Simulation summary

| formula | space group | method | valence spin splitting [meV] | valence spin splitting coefficient α [eV Å] | conduction spin splitting [meV] | conduction spin splitting coefficient α [eV Å] |
|---|---|---|---|---|---|---|
| AgBiSe2 | R-3m | r2SCAN + spin-orbit coupling | 0.00 | 0.00 | 0.00 | 0.00 |